{"formula": "triclinic Zn₃AlCrN₄", "sg": "P1, #1", "xc": "DFT (r2SCAN)", "remark": "the magnetic order is undecided", "total magnetic moment [μB/formula unit]": 1.03}
{"formula": "monoclinic V₃GaO₈", "sg": "Cm, #8", "xc": "DFT (PBEsol)", "magnetic moment [μB/formula unit]": 2.00}